MgGe3O7(010) (space group No. 2) by DFT-r2SCAN → surface energy γ 0.99 J/m^2
Bi5SbWO12 (space group No. 1), (010) biaxial strain, ε = +3% by DFT-r2SCAN → lowest ω_opt(Γ) (< 0 if imaginary) 55.79 cm⁻¹, one-third of the trace of the high-frequency dielectric tensor 5.546, directionally averaged long-wavelength refractive index 2.355
Pd4Ni, slab cut parallel to the (001) plane, around 9 Å thick, {100} surface in the parent cubic setting, substitutional Li on the outermost Pd sites by DFT-PBEsol → net magnetization 0.15 μ_B/atom
Ni3Pt (space group C2/m) by DFT-r2SCAN → average Ni Bader charge 0.20 e, average Pt Bader charge -0.59 e
LiAgIn2S4 (space group No. 82), fixed LiAgGa2S4 cell by r²SCAN+D3(BJ)-ATM → lowest ω_opt(Γ) (< 0 if imaginary) 20.21 cm⁻¹, one-third of the trace of the high-frequency dielectric tensor 5.631, directionally averaged long-wavelength refractive index 2.373, double refraction (n_e − n_o) -0.044
V7Ni (space group No. 200) by DFT-r2SCAN → ρ_calc 6.65 g cm⁻³, E_hull (compound itself excluded from the hull) 17 meV atom⁻¹, cohesive energy 4.74 eV/atom, DOS(E_F) 1.24 per eV per atom
Y2RuZnB (space group P4/mmm) by DFT-PBEsol → E_form -0.25 eV/atom
Ti2Zn3 (space group No. 83) by DFT-r2SCAN → volume 15.1 Å³ per atom
CuAg2Zn8 (space group No. 12) by DFT-r2SCAN → volume-normalized absorption cross section of a small nanosphere in water (400–700 nm) 9.7 μm²/μm³, volume-normalized absorption cross section of a small nanosphere in water (700–1350 nm) 2.2 μm²/μm³
YBiO4 (space group C2/c) by DFT-r2SCAN → shear modulus 58.6 GPa, Young's modulus E 154 GPa, Poisson ratio (ν) 0.32, ρ_calc 7.59 g cm⁻³, bulk modulus under hydrostatic loading 138 GPa, universal anisotropy index A^U 0.85
Ba3Al(BO3)3 (space group No. 148), silicon at the boron position by r²SCAN with HSE06 band edges → no-phonon line energy for hole trapping by the defect in charge state -1 4.49 eV, E_rel (h⁺ capture at q = -1) 1.60 eV, mean energy of the phonons coupled to hole capture by a centre of charge -1 68 meV, classical barrier ΔE_b for non-radiative hole capture in the -1 charge state 1.31 eV, peak emission energy E_em for hole capture at charge -1 (if radiative) 2.89 eV, free-to-bound emission linewidth at 300 K (hole capture in charge state -1) 0.83 eV
SnNbS2 (space group No. 194) by DFT-r2SCAN → DOS at the Fermi level 0.28 per eV per atom